## Hf<sub>8</sub>C<sub>3</sub>P<sub>2</sub>N<sub>3</sub> (P-3m1, No. 164)
r²SCAN results
ε<sub>1</sub> at 633 nm: -9.9
Im(ε) at 633 nm: 23

## La<sub>2</sub>Pt<sub>4</sub>In<sub>5</sub> (Fmmm, No. 69)
r²SCAN results
ε<sub>1</sub> at 633 nm: -2.0
Im(ε) at 633 nm: 18

## Ba6Ag2Zn (Fmmm)
r2SCAN+rVV10 results
ε<sub>1</sub> at 633 nm: -5.1
Im(ε) at 633 nm: 7.5

## SrIn<sub>4</sub> (I4/mmm, No. 139)
r²SCAN results
ε<sub>1</sub> at 633 nm: -0.24
Im(ε) at 633 nm: 28

## Ca<sub>4</sub>Ga<sub>2</sub>Al (R-3m, No. 166)
r²SCAN results
ε<sub>1</sub> at 633 nm: -4.1
Im(ε) at 633 nm: 18

## Sc<sub>2</sub>Pd<sub>2</sub>Ga (C2/c, No. 15)
r²SCAN results
ε<sub>1</sub> at 633 nm: -5.1
Im(ε) at 633 nm: 15

## Mn<sub>2</sub>Co<sub>3</sub>Zn (Cmmm, No. 65)
r²SCAN results
ε<sub>1</sub> at 633 nm: 3.5
Im(ε) at 633 nm: 17

## Ca<sub>2</sub>AgGaN (P2<sub>1</sub>/m, No. 11)
r²SCAN results
ε<sub>1</sub> at 633 nm: -2.7
Im(ε) at 633 nm: 9.7

## ZnIn<sub>3</sub> (P4/mmm, No. 123)
r²SCAN results
ε<sub>1</sub> at 633 nm: -45
Im(ε) at 633 nm: 14

## V<sub>6</sub>InSb (Pm-3, No. 200)
r²SCAN results
ε<sub>1</sub> at 633 nm: 8.4
Im(ε) at 633 nm: 26

## Sc3Ni2In3 (P-62m)
r²SCAN results
ε<sub>1</sub> at 633 nm: -0.87
Im(ε) at 633 nm: 16

## La<sub>2</sub>ZnGa<sub>4</sub>Al<sub>3</sub> (P-4m2, No. 115)
r²SCAN results
ε<sub>1</sub> at 633 nm: -2.6
Im(ε) at 633 nm: 28